Computed values

Ca$_2$AuNi$_2$ in Immm, #71 by r2SCAN → cell volume V 192.1 Å³, number of atoms in the cell 10, volume per atom 19.21 Å³
Hg$_4$SeSPo$_2$ in I-4, #82 by HSE06 → cell volume V 524.3 Å³, number of atoms in the cell 16
WMoSSe$_3$ in P3m1, #156 by PET-OMat-S+D3(BJ) (machine-learned potential) → cell volume V 231.4 Å³, number of formula units Z 2, volume per atom 19.28 Å³
Ba$_2$PI in R3m, #160 by PET-OMAD-S (machine-learned potential) → cell volume V (hexagonal axes, 12 atoms) 468.3 Å³
CuRuNb2 in P4/mmm by PET-OMat-S (machine-learned potential) → cell volume V (12 atoms) 188.2 Å³
Cd2ZnS3 in Cc by r2SCAN+rVV10 → cell volume V 550.8 Å³, number of atoms in the cell 24, volume per atom 22.95 Å³
SbTe4 in P4/mcc by vdW-DF-cx → cell volume V 316.9 Å³, number of formula units Z 2
ScAuZnAl in F-43m, #216 by PBEsol → cell volume V (16 atoms) 265.0 Å³